Simulation summary

Calculations on titanium substituting for palladium (Ti_Pd) in B2 PdCu (No. 221) (1 in 16) with r2SCAN+D3(BJ) yield a DOS within ~0.4 eV of EF of 0.462 states/eV per atom. With GGA-PBEsol, we obtain for GeSb (Pmna) (on the lattice of SnSb) (remark: doubtful) a DOS within ~0.4 eV of EF of 0.531 states/eV per atom. Calculations on W3PtS6Se2 (No. 156) (on the lattice of Zr3PtS6Se2) with r2SCAN+rVV10 yield a DOS within ~0.4 eV of EF of 0.541 states/eV per atom. With HISS, we obtain for a neutral tungsten vacancy (V_W) in WTiSiGe3 (No. 5) (36-atom cell) a DOS within ~0.4 eV of EF of 0.274 states/eV per atom. Calculations on Ti3B2O (No. 12) with r2SCAN meta-GGA yield a DOS within ~0.4 eV of EF of 0.257 states/eV per atom, a shear modulus (VRH average) of 120.1 GPa, an isotropic Young's modulus in the Voigt–Reuss–Hill (VRH) scheme of 300.8 GPa, a Poisson's ratio (Hill) of 0.252, a longitudinal sound velocity vl (polycrystalline) of 8.827 km/s and a transverse sound velocity vt of the polycrystalline aggregate of 5.080 km/s. With GAM, we obtain for Rh substituting for Sb in Cu3SbSe4 (I-42m) (1 in 4) a DOS within ~0.4 eV of EF of 0.384 states/eV per atom. With GGA-PBEsol, we obtain for a neutral yttrium vacancy (V_Y) (16-fold site) in Y3Fe7Si2 (No. 12) (36-atom cell) a DOS within ~0.4 eV of EF of 0.908 states/eV per atom, a degree of spin polarisation around EF of -27.36 %, a net magnetic moment of the simulation cell (spin only) of 31.6 μ_B and a largest atomic spin magnetic moment of 1.935 μ_B. With r2SCAN meta-GGA, we obtain for Co substituting for Rh (14-fold site) in Rh3NiAl4 (P4/mmm) (1 in 12) a DOS within ~0.4 eV of EF of 0.362 states/eV per atom. With SG4, we obtain for the neutral hydrogen interstitial (H_i) in Mg2Ru2P (No. 12) (30-atom cell) a DOS within ~0.4 eV of EF of 0.376 states/eV per atom. With HSE06 hybrid DFT, we obtain for a neutral Ag vacancy in Au5AgSb (P4/mmm) (28-atom cell) a DOS within ~0.4 eV of EF of 0.312 states/eV per atom. Calculations on CaPdAs2 (No. 11) with optB88-vdW yield a DOS within ~0.4 eV of EF of 0.350 states/eV per atom. With r2SCAN meta-GGA, we obtain for a neutral nickel vacancy (V_Ni) in Ti2NiAl (No. 123) (32-atom cell) a DOS within ~0.4 eV of EF of 1.031 states/eV per atom. Calculations on palladium substituting for aluminum (Pd_Al) in CsCl-type NiAl (1 in 16) with MS2 yield a DOS within ~0.4 eV of EF of 0.455 states/eV per atom. Calculations on L12 NbCo3 with HSEsol yield a DOS within ~0.4 eV of EF of 0.410 states/eV per atom. With r2SCAN+SOC, we obtain for YRh2Pt (No. 12) a DOS within ~0.4 eV of EF of 0.656 states/eV per atom. With DFT-LDA, we obtain for ZrTi2Co6Ge3 (No. 71) a DOS within ~0.4 eV of EF of 0.764 states/eV per atom, a degree of spin polarisation around EF of -13.63 % and a largest atomic spin magnetic moment of 0.825 μ_B. With HSE06 hybrid DFT, we obtain for a neutral antimony-on-ruthenium antisite defect (Sb_Ru) in NdRu4Sb12 (No. 204) (34-atom cell) (remark: doubtful: the run may have ended in a false, metastable or unconverged electronic or spin state) a DOS within ~0.4 eV of EF of 0.195 states/eV per atom, a degree of spin polarisation around EF of 22.97 %, a net magnetic moment of the simulation cell (spin only) of 2.229 μ_B and a largest atomic spin magnetic moment of 1.079 μ_B. With HSE06+D3(BJ), we obtain for a neutral zirconium vacancy (V_Zr) in HfZrS3Te (No. 164) (36-atom cell) a DOS within ~0.4 eV of EF of 0.093 states/eV per atom. Calculations on C10H6Cl2AuI4N2 (No. 2) (-1% biaxial strain in the (001) plane) with HSE06+D3(BJ) yield a DOS within ~0.4 eV of EF of 0.112 states/eV per atom, a total energy per atom referenced to zero strain of 0.179 meV/atom and an avg. in-plane stress (+ = tension) of -0.155 GPa. Calculations on Mn6B2Si (Immm) with GGA-PBEsol yield a DOS within ~0.4 eV of EF of 1.112 states/eV per atom. With GGA-PBEsol, we obtain for Ta6AlGe (No. 200) a DOS within ~0.4 eV of EF of 1.053 states/eV per atom. With MS-B86bl, we obtain for Zr2Fe (No. 139) a DOS within ~0.4 eV of EF of 1.094 states/eV per atom, a degree of spin polarisation around EF of 2.82 % and a largest atomic spin magnetic moment of 1.308 μ_B. Calculations on hydrogen substituting for oxygen (H_O) in NbO (No. 221) (1 in 12) with EV93 yield a DOS within ~0.4 eV of EF of 0.376 states/eV per atom. With GGA-PBEsol, we obtain for TaNb2Cu2Al7 (No. 8) a DOS within ~0.4 eV of EF of 0.547 states/eV per atom. Calculations on CoNiSi (No. 62) (at 5 GPa) with r2SCAN meta-GGA yield a DOS within ~0.4 eV of EF of 0.750 states/eV per atom. With r2SCAN meta-GGA, we obtain for ordered HfTe0.25Se0.75 (No. 107) a DOS within ~0.4 eV of EF of 0.392 states/eV per atom. Calculations on Ti4TaN4 (I4/m) with HSE06 hybrid DFT yield a DOS within ~0.4 eV of EF of 0.290 states/eV per atom. With DFT-LDA, we obtain for NbTe2 (P63/mmc) a DOS within ~0.4 eV of EF of 0.665 states/eV per atom. Calculations on arsenic substituting for sulfur (As_S) (site 4 of 4) in Pt5S4Se3Te3 (No. 1) (1 in 8) with rVV10 yield a DOS within ~0.4 eV of EF of 0.287 states/eV per atom. With HSE06 hybrid DFT, we obtain for germanium substituting for copper (Ge_Cu) in rhombohedral perovskite LaCuO3 (1 in 8) a DOS within ~0.4 eV of EF of 0.206 states/eV per atom. Calculations on nickel substituting for silver (Ni_Ag) in AuAg2In (No. 139) (1 in 18) with r2SCAN meta-GGA yield a DOS within ~0.4 eV of EF of 0.301 states/eV per atom. With revTPSS, we obtain for NbSnPt2S8 (P2/m) a DOS within ~0.4 eV of EF of 0.211 states/eV per atom.